tetragonal BaCu5AuP2 (space group P4/mmm)
functional: r²SCAN
real relative permittivity (n² − k²) at 633 nm: 1.2
ε_2 at 633 nm: 15

wurtzite ZnO
functional: r²SCAN
n-type DOS effective mass: 0.20 m_0
electron effective density of states (Nc) at 300 K: 2.2e+18 cm^-3
energy separation between the two lowest conduction bands: 4.51 eV
effective mass (holes): 1.9 m_0
m*_DOS,h: 2.9 m_0
valence-band effective DOS at 300 K: 1.3e+20 cm^-3
expt.: hole mass = 0.59 m_e (wurtzite, single value)

R-3c LaAlO3(0001) on P63/mmc BaNiO3(10-10)
functional: r²SCAN+rVV10
W_sep: 1.06 J m-2
shortest nearest-neighbour distance across the interface: 2.59 angstrom
interface dipole barrier: 1.66 eV

monoclinic In2Po5 (space group C2/m), atomically thin sheet, 1 layer thick
functional: HSE06+D3
cleavage energy E_cl: 0.25 J m-2

orthorhombic Ga2BN3(100) surface (space group Imm2), 5.9 Å thick
functional: HLE17
VBM depth below vacuum: 6.63 eV

rhombohedral Zr2TaFe8Al (space group R3m)
functional: r²SCAN
shear modulus: 89 GPa
Young's modulus E: 222 GPa

orthorhombic TaRh2(001) surface (space group Cmcm), 9.7 Å thick
functional: r²SCAN
WF: 4.63 eV

orthorhombic Y2RuAuGa4 (space group Amm2)
functional: r²SCAN
principal component of the electric field gradient at the ruthenium site: 2.18 ×10²¹ V/m²
Ru quadrupolar coupling constant C_Q (absolute value): 24.2 MHz
highest NQR transition frequency for Ru: 7.17 MHz

monoclinic K3Y2HfS6 (space group C2/m)
functional: r²SCAN
principal component of the electric field gradient at the yttrium site: 1.43 ×10²¹ V/m²
η_Q(Y): 0.06
principal component of the electric field gradient at the hafnium site: -1.41 ×10²¹ V/m²
η_Q(Hf): 0.31
Hf quadrupolar coupling constant C_Q (absolute value): 115 MHz
highest NQR transition frequency for Hf: 24.3 MHz

monoclinic NaCrSnS4 (space group Pm)
functional: r²SCAN
average spin moment per Cr atom including induced moments: 3 μ_B

wurtzite AlN (space group P63mc), Li_Al-Ga_Al pair
functional: HSE06
net spin magnetic moment m_s at defect charge 0: 2 μ_B
net spin magnetic moment m_s at defect charge -1: 1 μ_B
net spin magnetic moment m_s at defect charge -2: 0 μ_B

monoclinic Cs3TlSe3 (space group C2/m)
functional: HSE06
computed energy gap: 2.42 eV

Ti6Nb3Mn12AlSn2 (space group P-3m1), double counting: fixed, bands: r2scan, kelvin: 600
functional: r²SCAN+DMFT at 600 K with a fixed double counting
proportion of states on the magnetic ions at the poorer edge of the DMFT band gap, defined as 0 if the gap is absent or set by a broad band: 0.00 %

orthorhombic Cs4Au2HI (space group Cmcm)
functional: r²SCAN+rVV10
average volume per atom: 39.1 Å3/atom

orthorhombic YZr2Al (space group Cmcm)
functional: r²SCAN
optical absorption per unit volume of a small spherical particle in water between 400 and 700 nm: 19 μm²/μm³
optical absorption per unit volume of a small spherical particle in water between 700 and 1350 nm: 5.6 μm²/μm³

RbBiO2 (space group Pbcn)
functional: HSE06
computed direct gap E_g^dir: 3.78 eV

LiCeF5 (space group I41/a)
functional: r²SCAN
n-type DOS effective mass: 41 m_0
electron effective density of states (Nc) at 300 K: 6.5e+21 cm^-3
energy separation between the two lowest conduction bands: 0.00 eV
effective mass (holes): 18 m_0
m*_DOS,h: 20 m_0
valence-band effective DOS at 300 K: 2.3e+21 cm^-3

triclinic CuNi9O10(2-21) surface (space group P-1), top layer CuNi9O10, then CuNi9O10
functional: r²SCAN+U
out-of-plane displacement of outer oxygen atoms (positive away from the slab centre): 0.00 angstrom
out-of-plane displacement of outer nickel atoms (positive away from the slab centre): -0.03 angstrom
out-of-plane displacement of outer copper atoms (positive away from the slab centre): 0.12 angstrom

cubic Lu2MnS4 (space group Fd-3m)
functional: r²SCAN
principal component of the electric field gradient at the lutetium site: 1.22 ×10²¹ V/m²
η_Q(Lu): 0.01
Lu quadrupolar coupling constant C_Q (absolute value): 103 MHz
highest NQR transition frequency for Lu: 22.1 MHz
principal component of the electric field gradient at the manganese site: 0.00 ×10²¹ V/m²
principal component of the electric field gradient at the sulfur site: 3.59 ×10²¹ V/m²

trigonal CsNaZrCl6 (space group P-31c)
functional: r²SCAN+rVV10
average Bader volume of Cs: 39.1 Å^3
average Bader volume of Na: 9.0 Å^3
average Bader volume of Zr: 11.6 Å^3
average Bader volume of Cl: 34.9 Å^3

cubic Au2CuIn (space group Fm-3m)
functional: r²SCAN
average volume per atom: 17.0 Å3/atom

hexagonal LiAgSe (space group P63/mmc)
functional: PET-MAD-S 1.6 (machine-learned potential)
lowest optical phonon frequency at Γ (imaginary shown as negative): -79.36 1/cm

K2U(PO4)2 (space group P-3)
functional: r²SCAN+U
size of the spin moment per uranium atom with spin-orbit interaction included: 1.61 μ_B
spin contribution to the total magnetic moment with SOC: 1.90 μB per formula unit

Mn3Fe4Co8Ni (space group Pm-3m)
functional: r²SCAN
computed energy gap: 0.00 eV